Calculated properties

PBEsol+U predicts that Y3BiRu4O14 [R-3m] has a static dielectric constant of 26.1.

r2SCAN+U and HSE06 gives NdVO3 [P-1] a static dielectric constant of 19.2.

Experimentally, Lu2O3 (cubic, Ia-3) has a static permittivity of 12.5 (bulk value). r²SCAN predicts that lutetium(III) oxide [Pbcn] has a static dielectric constant of 17.5.

When Sr2Nb2O7 (Cmc21) is measured, the static permittivity is 42 (at 100 kHz). BLYP gives strontium pyroniobate [Cmc2_1] a static dielectric constant of 89.0.

In the lab, unstrained Sr3Ti2O7 (I4/mmm) shows a static permittivity of 58 (ceramic, microwave frequency). GGA-PBEsol predicts that n = 2 Ruddlesden–Popper Sr3Ti2O7 (-0.8% (001) biaxial strain) has a static dielectric constant of 81.0.

r2SCAN+U and HSE06 predicts that InGaCr2O6 [R3] has a static dielectric constant of 11.8.

r2SCAN and r2SCAN+rVV10 predicts that Cd4ZnSe5 [R3m] has a static dielectric constant of 9.9.

r²SCAN predicts that K2NaLiSSe [Pmm2] (-1% (100) biaxial strain) has a static dielectric constant of 9.0.